We ran r2SCAN on CaCdNb4O12 in No. 12 (-1.5% uniaxial strain along [010], other dimensions held) and found that its CBM effective mass is 1.53 m₀.
When K4AuBr2Cl in No. 10 is calculated with r2SCAN+rVV10, the calculated bandgap energy is 3.6 eV.
We ran HSE06 with spin–orbit coupling on Ag2CdSiTeS3 in Cm and found that its Seebeck coefficient S (undoped, DOS scattering, 900 K) is -825 uV/K.
When an YGa2(11-20)/CaIn2P2(0001) junction is calculated with r2SCAN+rVV10 (remark: this method failed a lab check: work of separation), the work of interfacial separation is 2.19 J/m².
When ScPt5 in No. 65 is calculated with r2SCAN, the unscreened intraband plasma energy is 4.78 eV, the smallest eigenvalue of the unscreened plasma frequency tensor is 3.99 eV, the plasmonic quality factor −ε_1/ε_2 at 633 nm is 0.08, the solar absorptivity of the opaque material is 35 %, the T_vis of a 10 nm film is 17 % and the spectral width of the hyperbolic regime is 0.00 eV.
We ran r2SCAN+rVV10 on KNbO(SeO3)2 in No. 36 and found that its m_e*[001] is 1.0 m₀, its effective electron mass in the a direction is 7.6 m₀ and its electron m* (∥ b) is 12 m₀.
We ran Boltzmann transport at a constant relaxation time (r2SCAN's bands fitted to HSE06's, with spin-orbit coupling) on stannite CuZn2InSe4 (temperature: 600, bands: hse06, doping: 21) and found that its p-type PF_max (600 K, τ = 10 fs) is 35.8 μW/(cm K²), its peak thermoelectric power factor (PF) for holes along the most favourable axis at 600 K with a constant relaxation time of 10 fs is 36.7 μW/(cm K²) and its best-to-worst-axis S²σ ratio at 600 K, at the hole concentration that maximizes the best-axis S²σ is 1.1.
When PtPd6Ag in No. 225 (on the lattice of PtPd6Cu) is calculated with LDA, the calculated bandgap energy is 0.0 eV.
We ran r2SCAN+U on V4O7F5 in No. 1 (at 600 K) and found that its frequency at which the normalised accumulated lattice thermal conductivity reaches 50% is 93 cm⁻¹ and its frequency at which the normalised accumulated lattice thermal conductivity reaches 90% is 392 cm⁻¹.
We ran r2SCAN on a neutral Sc vacancy in Sc5Bi3 in Pnma (site 4c at 0.23 0.25 0.32, Sc-rich) and found that its formation energy is 1.0 eV.
We ran r2SCAN on RbIF6 in No. 148 and found that its m_e* (∥ ab) is 3.8 m₀ and its m_e*[001] is 3.7 m₀.
When the Ti2Nb2C3N(11-20) surface in No. 166 (7.7 Å film) is calculated with r2SCAN+SOC, the vacuum work function is 3.6 eV.
When NbW2Ge2Si4 in Fmm2 (-1.5% uniaxial strain along [010]) is calculated with r2SCAN, the average volume per atom is 14 Å^3/atom.
When Al on the Zn site in Zn2OS in No. 122 (in the growth that favours it most) is calculated with r2SCAN with HSE06 band edges, the ΔE_f(q = +1) with the Fermi energy at the VBM is -0.22 eV and the ΔE_f(q = 0) with the Fermi energy at the VBM is 2.31 eV.
We ran r2SCAN, for the best-conducting or the mean polarisation on Y3CSb in No. 127 (remark: above a zero of ε1 at 0.79 eV that is too damped to count) and found that its lowest plasmon energy ħω_p (highest-conductivity or averaged polarization) is 14.90 eV.
When ZnP4O11 in No. 2 is calculated with r2SCAN, the CBM effective mass is 0.53 m₀.
We ran HSE06+D3 on rock salt YbAs and found that its magnetization M is 0.3 μB/atom.
We ran r2SCAN's bands fitted to HSE06's (with spin-orbit coupling) on ordered MgSe0.2S0.8 in No. 87 (temperature: 600, bands: hse06, carriers: electrons, doping: 19) and found that its band-gap energy of the bands employed, from HSE06 with spin-orbit coupling (SOC) is 3.50 eV.
When the (110) surface of Ca2GeO4 in Pnma (ending in GeO over 2 O and O, from the bulk band edges) is calculated with HSE06, the valence band maximum below the vacuum level is 7.4 eV.
We ran r2SCAN+rVV10 on NbAl2C3 in No. 166 and found that its mass density is 4.50 g/cm³, its formation energy ΔE_cp relative to the most competing phases is 83 meV/atom, its cohesive energy E_c is 6.50 eV atom⁻¹ and its total density of states (TDOS) at E_F is 0.13 per eV per atom.
We ran r2SCAN+U on NiCo3(PO4)4 in No. 6 and found that its normalized volume derivative of the magnetic moment, (V/M)(dM/dV) is 0.27 and its bulk modulus of elasticity is 64.5 GPa.
We ran r2SCAN on Ga6SnTe10 in No. 5 and found that its E_g (r2SCAN, no SOC) is 0.92 eV.
We ran PBEsol on Ca8Pd6CuAg in No. 42 (-4.5% biaxial strain in the (100) plane) and found that its density of states within about 0.4 eV of the Fermi energy is 0.406 states/eV per atom, its E_strain is 25.81 meV/atom and its half-trace of the in-plane stress tensor (compression negative) is -4.029 GPa.
We ran r2SCAN+rVV10 on PtSbTe in No. 31 and found that its imaginary part of the interband dielectric function at 0.5 eV is 52, its imaginary part of the interband dielectric function at 0.75 eV is 25, its imaginary part of the interband dielectric function at 1 eV is 18, its imaginary part of the interband dielectric function at 1.25 eV is 13, its imaginary part of the interband dielectric function at 1.5 eV is 14 and its imaginary part of the interband dielectric function at 2 eV is 18.